Compound, Space group, Method, Remark, Result
Zr6RuCu5, Cmmm, r2SCAN meta-GGA, -, total magnetic moment per formula unit 2.30 μ_B
BrEu2I3, P3m1, r²SCAN+rVV10, -, magnetic moment 14.00 μB/formula unit
CoFe4Si, P4/mmm, N12, other calculations of this phase find no net moment, magnetic moment 9.90 μB per formula unit
HgOSSr, P63mc, HSE06 hybrid DFT, -, total magnetic moment 0.00 μB per formula unit
Ba2NiO5Ti, P4/mmm, r²SCAN+rVV10, -, total magnetic moment 2.00 μB per formula unit
CsCl-type BeCo, -, DFT (PBE), -, net moment 0.39 μB/formula unit
Th(SeO3)2, C2/c, r²SCAN+rVV10, -, total magnetic moment 0.00 μB per formula unit
O4PbTa, Cc, r²SCAN+rVV10, -, net magnetic moment 0.00 μB per formula unit
AsCrMg, Pnma, DFT (PBE), -, total magnetic moment per formula unit 0.00 μB
ε-FeSi, P213, r²SCAN+rVV10, the magnetic order is undecided, total magnetic moment 0.00 μB per formula unit
O2TiZr, P31m, r2SCAN meta-GGA, -, magnetic moment 0.00 μB/formula unit
Ba2S6TiZr, P21/c, r²SCAN+rVV10, -, magnetic moment 0.00 μB per formula unit